Calculated properties

According to PBE, HfSTe [R3m] has a unit cell volume (hexagonal axes, 9 atoms) of 264.4 Å³.